Crystal, Space group, Functional, Electron DOS mass m_de [m_0], Conduction band effective density of states N_c at 300 K [per cm³], Energy of the next conduction band above the lowest one [eV], Effective mass of holes [m_0], Effective hole mass for density of states calculations [m_0], Valence-band effective DOS at 300 K [per cm³]
KLuBeF6, P21/m, r²SCAN, 0.60, 1.2e+19, 0.96, 25, 18, 1.9e+21